First-principles data

With r2SCAN+U, we obtain for monoclinic Cs4FeO4 (P21/c) an electron effective mass along [010] of 13 m_e and a me* along c of 44 m_e.